DFT results

compound & symmetry & functional & bulk modulus [GPa] & lab value \\
\hline
F4 Sn1 Sr1 & P4/nmm, #129 & r2SCAN+rVV10 & 37 & - \\
Al2 Co1 & I4/mmm, #139 & DFT (PBEsol) & 152 & - \\
Ag2 Cd1 Se3 Sn1 Te1 & Ama2, #40 & PET-OMat-S (machine-learned potential) & 40 & - \\
Rh3 Si2 Sr1 & P6/mmm, #191 & DFT (r2SCAN) & 158 & - \\
Sr2NdMn2O7 & I4/mmm & DFT (r2SCAN) & 159 & - \\
Ba1 Pt1 Zn2 & Cmcm, #63 & DFT (r2SCAN) & 54 & - \\
C1 Nb2 Si1 & P6$_{3}$/mmc, #194 & DFT (PBEsol) & 221 & - \\
Hf1 Nb1 Pt1 S6 & P3m1, #156 & rVV10 & 45 & - \\
Rh5In6 & Immm & DFT (PBEsol) & 150 & - \\
Mo1 N2 V1 & P6$_{3}$/mmc, #194 & DFT (r2SCAN) & 297 & - \\
CuGeAsTe & Pca21 & DFT (r2SCAN) & 62 & - \\
Y2CoPdO6 & P21/c & r2SCAN+U & 184 & - \\
B2 Co1 Ir1 N2 Y2 & P$\bar{4}$m2, #115 & DFT (r2SCAN) & 215 & - \\
Ir1 Pt1 W2 & Pmmm, #47 & DFT (r2SCAN) & 337 & - \\
La5 Ru2 & C2/c, #15 & DFT (r2SCAN) & 40 & - \\
Fe2 Ga9 & P2$_{1}$/c, #14 & DFT (r2SCAN) & 79 & - \\
rock-salt SrS & - & r2SCAN+rVV10 & 54 & bulk modulus 58 GPa \\
Cs2 Pd1 Te2 & Immm, #71 & SevenNet-l3i5+D3(BJ) (machine-learned potential) & 23 & - \\
Ag1 Al1 As4 Si2 & I$\bar{4}$, #82 & DFT (r2SCAN) & 76 & - \\
Mg1 Ni1 O4 Sn1 & Imma, #74 & r2SCAN+U & 158 & - \\
Al2 Nb1 Ni3 & P4/mmm, #123 & DFT (r2SCAN) & 188 & - \\
hexagonal Mg$_{2}$Ni & - & DFT (r2SCAN) & 71 & - \\
Co2 Hf1 Sc2 & C2/c, #15 & DFT (r2SCAN) & 104 & - \\
Cu12GaSi3 & P4/mmm & DFT (r2SCAN) & 160 & - \\